At the Boltzmann equation in r²SCAN level, Zn2PbGeAs4 in I-4 (remark: without scattering by electrons) shows a ratio of the best direction's lattice thermal conductivity to the worst's at 300 K by the Boltzmann equation in r2SCAN of 1.11, a lattice thermal conductivity in its worst direction at 300 K by the Boltzmann equation in r2SCAN of 8.92 W/(m K) and a mean lattice thermal conductivity at 300 K by the Boltzmann equation in r2SCAN of 9.56 W/(m K). According to Boltzmann equation in r²SCAN, Hg3CdTe4 in No. 215 (remark: without scattering by electrons) has a ratio of the best direction's lattice thermal conductivity to the worst's at 300 K by the Boltzmann equation in r2SCAN of 1.00, a lattice thermal conductivity in its worst direction at 300 K by the Boltzmann equation in r2SCAN of 0.76 W/(m K) and a mean lattice thermal conductivity in r2SCAN at 300 K of 0.80 W/(m K). At the Boltzmann equation in r²SCAN level, La2Sc2Ga2O in No. 139 (remark: without scattering by electrons; metallic, and in good metals electrons carry most of the heat; the lattice part leaves out scattering by electrons, so may be too high) shows a ratio of the best direction's lattice thermal conductivity to the worst's at 300 K by the Boltzmann equation in r2SCAN of 2.34, a lattice thermal conductivity in its worst direction at 300 K by the Boltzmann equation in r2SCAN of 3.64 W/(m K) and a mean lattice thermal conductivity in r2SCAN at 300 K of 6.89 W/(m K). According to Boltzmann equation in r²SCAN+rVV10, Ge8Se7S in P-1 has a ratio of the best direction's lattice thermal conductivity to the worst's at 300 K by the Boltzmann equation in r2SCAN of 4.47, a lattice thermal conductivity in its worst direction at 300 K by the Boltzmann equation in r2SCAN of 1.49 W/(m K), a mean width of the phonons, as a share of their frequency, at 300 K by the Boltzmann equation in r2SCAN of 0.90 % and a mean lattice thermal conductivity at 300 K by the Boltzmann equation in r2SCAN of 3.72 W/(m K). At the Boltzmann equation in r²SCAN+rVV10 level, InGeTe in No. 166 (remark: without scattering by electrons) shows a ratio of the best direction's lattice thermal conductivity to the worst's at 300 K by the Boltzmann equation in r2SCAN of 7.87 and a lattice thermal conductivity in r2SCAN with dispersion forces at 300 K in the worst direction of 1.696 W/(m K). At the Boltzmann equation in r²SCAN level, MgBeTe2 in No. 122 shows a ratio of the best direction's lattice thermal conductivity to the worst's at 300 K by the Boltzmann equation in r2SCAN of 1.14, a lattice thermal conductivity in its worst direction at 300 K by the Boltzmann equation in r2SCAN of 14.63 W/(m K), a mean width of the phonons, as a share of their frequency, in r2SCAN at 300 K of 0.5 % and a mean lattice thermal conductivity at 300 K by the Boltzmann equation in r2SCAN of 16.02 W/(m K).